Simulation summary

Crystal	Symmetry	Theory	Result
ZnCoCr4O8	F-43m, cubic	r2SCAN+U	net magnetization 0.00 μB/atom
CuCr(NH3)4O4	C2/c, monoclinic	r2SCAN+U+rVV10	Bader partial charge averaged over Cu sites 1.14 e; Bader partial charge averaged over Cr sites 2.18 e; Bader partial charge averaged over O sites -0.97 e; Bader partial charge averaged over N sites -1.18 e; Bader partial charge averaged over H sites 0.44 e